| Crystal | Method | Shortest film–substrate distance [Å] | Interface dipole [eV] |
|---|---|---|---|
| Ru (0001)/La<sub>2</sub>O<sub>2</sub>Se (0001) | r2SCAN+rVV10 | 2.19 | 2.14 |